Computed values

We ran r2SCAN+U on NpRhYO$_{6}$ (P$\bar{3}$1c, no. 163) and found that its energy above hull is 51 meV/atom and its density is 7.29 g/cm³. We ran DFT (LDA) on BP (R$\bar{3}$m, no. 166) and found that its energy relative to the zinc blende structure is 100.6 meV/atom. We ran r2SCAN+rVV10 on C$_{20}$H$_{24}$N$_{2}$O$_{6}$S$_{2}$ (P$\bar{1}$, no. 2) and found that its elastic constant (C44) is 9.0 GPa, its elastic constant (C55) is 6.1 GPa, its elastic constant (C66) is 8.4 GPa, its elastic constant (C14) is -1.2 GPa, its elastic constant (C15) is -2.5 GPa and its elastic constant (C16) is 1.9 GPa. We ran DFT-r2SCAN on Ga$_{4}$Rh$_{2}$RuY (R$\bar{3}$m, no. 166) and found that its formation energy is -0.7 eV/atom. We ran TASK on Cr$_{2}$VTiN$_{4}$ (Pmmm, no. 47) (pressurized to 6 GPa) and found that its net magnetic moment is 0.9 μB/atom. When VRh$_{3}$S$_{4}$ (P$\bar{4}$3m, no. 215) is calculated with DFT-r2SCAN, the interband ε2 (3 eV) is 14 and the interband ε2 (5 eV) is 3.5. When GaZnNi$_{3}$CoTi$_{2}$ (R3m, no. 160) is calculated with DFT-r2SCAN, the largest atomic moment is 1.41 μB, the magnetisation is 0.00 T, the size of the spin polarisation at Fermi level is 0.00 % and the lead of parallel spins over the best other order is -23 meV per magnetic atom. We ran r2SCAN + SOC on Nb$_{2}$Se$_{9}$ (P$\bar{1}$, no. 2) (remark: The undoped crystal's own electrons and holes change the coefficient by 10 μV/K or more up to 10¹⁸ per cm³ at 600 K and up to 10¹⁹ at 900 K, and the second set's often at heavier doping and lower temperature too. Those values, of which some even have their sign reversed, hang on the gap, and on giving electrons and holes the same relaxation time. r2SCAN usually makes a gap too narrow. HSE06 gives these bands a gap of 1.48 eV) and found that its undoped Seebeck coefficient with scattering by density of states (600 K) is -673 μV/K and its undoped Seebeck coefficient with scattering by density of states (900 K) is -478 μV/K. We ran r2SCAN+U on Ti2V4O9 (P-3c1) (at 300 K) and found that its lattice thermal conductivity within one 100 nm grain (a) is 8.8 W/(m K), its lattice thermal conductivity within one 100 nm grain (b) is 8.8 W/(m K) and its lattice thermal conductivity within one 100 nm grain (c) is 7.8 W/(m K). When the point defect La$_{Ba}$ in AlSr$_{2}$BaO$_{4}$F (I4/mcm, no. 140) is calculated with r2SCAN with HSE06 band edges (remark: further charges may be stable), the unpaired electrons (charge +1) is 0.00 and the unpaired electrons (charge 0) is 1. When amorphous Fe62B17Co14Ni7 is calculated with DFT-r2SCAN (remark: a learned potential made the glass), the density is 7.64 g/cm³. When Be$_{3}$ZnKF$_{9}$ (P$\bar{6}$c2, no. 188) is calculated with DFT-r2SCAN, the distance to the next valence band is 0.00 eV. We ran r2SCAN+rVV10 on C$_{8}$H$_{4}$N$_{4}$S$_{2}$ (P2$_{1}$/c, no. 14) and found that its mean electron effective mass is 2.00 m_e. When Ag2PdRuF8 (P-1) is calculated with DFT-r2SCAN, the bulk modulus is 37 GPa. When Al2Tl2OSe3 (P3m1) is calculated with DFT-PBEsol, the lowest optical phonon at the zone centre (negative if imaginary) is -98.10 cm⁻¹. We ran r2SCAN+rVV10 on YNpCl6 (C2) and found that its effective density of valence states at 300 K is 1e+21 per cm³, its distance to the next valence band of its spin is 0.05 eV and its distance to the valence top of the other spin is 2.67 eV.